Simulation summary

With SCAN, we obtain for SiGe (P63mc) a unit-cell volume of 170.4 Å³ and a number of formula units Z of 4.

Calculations on LiAgHgSnS3Te (P1) with SG4 yield a cell volume V of 199.6 Å³ and a number of atoms in the cell of 8.

With GGA-PBEsol, we obtain for zirconium palladium indium arsenide (Zr2Pd2InAs) (I-42d) a volume of the unit cell of 477.6 Å³ and a number of atoms in the cell of 24.

Calculations on TiPt3Au2 (Cmmm) with r²SCAN yield a cell volume V of 190.3 Å³ and a number of atoms in the cell of 12.

With GGA-PBEsol, we obtain for Ir2As2TeSe (P21) a cell volume V (12 atoms) of 222.9 Å³.

With GGA-PBE, we obtain for Al2PAs (R3m) a unit cell volume (hexagonal axes, 12 atoms) of 266.5 Å³.

Calculations on GaAlNP (Pmm2) with r²SCAN yield a unit cell volume of 60.48 Å³, a number of formula units Z of 1 and a volume per atom of 15.12 Å³.

Calculations on scandium magnesium silicide (Sc5MgSi) (P2/m) with r²SCAN yield a volume of the conventional unit cell (56 atoms) of 1278 Å³ and a volume per atom of 22.82 Å³.

With r²SCAN, we obtain for HfNb4 intermetallic (C2/m) a unit cell volume (10 atoms) of 187.7 Å³.

Calculations on Y6LuScO2 (Fm-3m) with MACE-MPA-0 (machine-learned potential) yield a unit cell volume (Z = 4) of 955.1 Å³ and a volume per atom of 23.88 Å³.

With r²SCAN, we obtain for Eu6N3I2Cl (P-3m1) a volume of the conventional unit cell of 282.2 Å³ and a number of formula units Z of 1.

With r2SCAN+rVV10, we obtain for CuZr2S4 (Fd-3m) a unit cell volume (Z = 8) of 1114 Å³ and a volume per atom of 19.89 Å³.